Simulation summary

SrBaO$_4$ (space group C2, #5), on the lattice of SrCaO4; hybrid DFT (HSE06); theoretical E$_g$^dir: 4.304 eV
NaCd$_2$InTe$_4$ (space group I$\bar{4}$2m, #121); r2SCAN+rVV10; net magnetization: 0.0 μ_B/atom
Sr$_4$CoHfO$_8$ (space group Cmmm, #65); r2SCAN+U; hole effective mass along [001]: 2.0 m0; m$_h$* (∥ b): 3.1 m0; m$_h$* (∥ a): 12 m0
CaMgS$_2$ (space group R$\bar{3}$m, #166); RPA@r2SCAN; enthalpy of formation: -2.1 eV/atom